First-principles data

At the DFT-r2SCAN level, TmAcW2N6 in C2/c shows a binding energy Eb of the Frohlich hole polaron of 91 meV and a large-polaron binding energy for electrons of 107 meV. According to DFT-r2SCAN, SrSi6N8 in Imm2 has a binding energy Eb of the Frohlich hole polaron of 200 meV and a large-polaron binding energy for electrons of 201 meV.